Calculated properties

With DFT-r2SCAN, we obtain for orthorhombic LaMgIn₂ (space group Cmcm) a convex hull distance ΔE_hull of 30 meV atom⁻¹, a cohesive energy of 3.12 eV atom⁻¹, a density of states at the Fermi level of 0.52 per eV per atom, a Sommerfeld parameter γ from the bare DOS at EF of 4.92 mJ/(mol K²) and a density ρ of 6.04 g/cm3.
Calculations on tetragonal AmZnSbO (space group P4/nmm) with DFT-r2SCAN yield a convex hull distance ΔE_hull of 0.0 meV atom⁻¹, a cohesive energy of 3.88 eV atom⁻¹, a density of states at the Fermi level of 0.60 per eV per atom, a Sommerfeld parameter γ from the bare DOS at EF of 5.64 mJ/(mol K²), a density ρ of 8.89 g/cm3 and a formation energy E_f calculated with spin–orbit coupling (SOC) of -1.638 eV atom⁻¹.
Calculations on SbP2 (space group C2/m) with r2SCAN+rVV10 yield a convex hull distance ΔE_hull of 53 meV atom⁻¹, a cohesive energy of 3.24 eV atom⁻¹, a density of states at the Fermi level of 0.09 per eV per atom, a Sommerfeld parameter γ from the bare DOS at EF of 0.66 mJ/(mol K²), a density ρ of 4.12 g/cm3 and a formation energy E_f calculated with spin–orbit coupling (SOC) of 0.054 eV atom⁻¹.
Calculations on orthorhombic CaCoC₂ (space group Amm2) with DFT-r2SCAN yield a convex hull distance ΔE_hull of 57 meV atom⁻¹, a cohesive energy of 5.63 eV atom⁻¹, a density of states at the Fermi level of 0.12 per eV per atom, a Sommerfeld parameter γ from the bare DOS at EF of 1.16 mJ/(mol K²) and a density ρ of 4.06 g/cm3.
Calculations on monoclinic La₆PTe₅ (space group C2/m) with r2SCAN+rVV10 yield a convex hull distance ΔE_hull of 0.0 meV atom⁻¹, a cohesive energy of 5.32 eV atom⁻¹, a density of states at the Fermi level of 0.54 per eV per atom, a Sommerfeld parameter γ from the bare DOS at EF of 15.1 mJ/(mol K²), a density ρ of 6.35 g/cm3 and a formation energy E_f calculated with spin–orbit coupling (SOC) of -1.866 eV atom⁻¹.
Calculations on Ba2Cu5Al5 (space group Amm2) with DFT-r2SCAN yield a convex hull distance ΔE_hull of 21 meV atom⁻¹, a cohesive energy of 3.73 eV atom⁻¹, a density of states at the Fermi level of 0.31 per eV per atom, a Sommerfeld parameter γ from the bare DOS at EF of 8.9 mJ/(mol K²) and a density ρ of 5.27 g/cm3.
With DFT-r2SCAN, we obtain for tetragonal Ca₂PdGa₁₀ (space group I4/mmm) a convex hull distance ΔE_hull of 0.0 meV atom⁻¹, a cohesive energy of 3.26 eV atom⁻¹, a density of states at the Fermi level of 0.27 per eV per atom, a Sommerfeld parameter γ from the bare DOS at EF of 8.2 mJ/(mol K²) and a density ρ of 5.89 g/cm3.
Calculations on hexagonal LaNiCu (space group P6̄m2) with DFT-r2SCAN yield a convex hull distance ΔE_hull of 18 meV atom⁻¹, a cohesive energy of 4.38 eV atom⁻¹, a density of states at the Fermi level of 0.65 per eV per atom, a Sommerfeld parameter γ from the bare DOS at EF of 4.56 mJ/(mol K²) and a density ρ of 7.29 g/cm3.